[DFT (r2SCAN)] O9Ti3Y2 (P212121, no. 19): unit cell volume = 656.3 Å³, number of formula units Z = 4, volume per atom = 11.72 Å³